RhSi3P2 (P1, no. 1) | r2SCAN | energy offset between the first and second valence bands: 0.59 eV
C10H7N3O5Zn (Cc, no. 9) | r2SCAN+rVV10 | energy offset between the first and second valence bands: 0.00 eV
Ag2WSe4 (I-42m, no. 121) | r2SCAN+rVV10 | energy offset between the first and second valence bands: 0.17 eV
C13H14BClN4O4 (P-1, no. 2) | r2SCAN+rVV10 | energy offset between the first and second valence bands: 0.00 eV
HgZr2I4 (C2/m) | r2SCAN+rVV10 | energy offset between the first and second valence bands: 0.28 eV
InGa3Sb4 (P-43m) | r2SCAN+rVV10 | energy offset between the first and second valence bands: 0.00 eV
C6H9BBr3P (P21/c, no. 14) | r2SCAN+rVV10 | energy offset between the first and second valence bands: 0.00 eV
La2O2(O2) (C2/m) | r2SCAN | energy offset between the first and second valence bands: 0.06 eV
CdH2Se2O8 (P21/c, no. 14) | r2SCAN | energy offset between the first and second valence bands: 0.00 eV
NaAgS2O3·H2O (Pc, no. 7) | r2SCAN | energy offset between the first and second valence bands: 0.45 eV
Li5AlS4 (P21/m, no. 11) | r2SCAN | energy offset between the first and second valence bands: 0.09 eV
TmAlCO (P63mc) | r2SCAN | energy offset between the first and second valence bands: 0.00 eV
CsRb2CuO2 (I4/mmm) | r2SCAN+rVV10 | energy offset between the first and second valence bands: 0.00 eV
Rb6HgSe4 (P63mc, no. 186) | r2SCAN+rVV10 | energy offset between the first and second valence bands: 0.00 eV
NH4GaF4 (I4/mcm, no. 140) | r2SCAN+rVV10 | energy offset between the first and second valence bands: 0.00 eV
TbVO2(SeO3)2 (P21/m, no. 11) | r2SCAN | energy offset between the first and second valence bands: 0.09 eV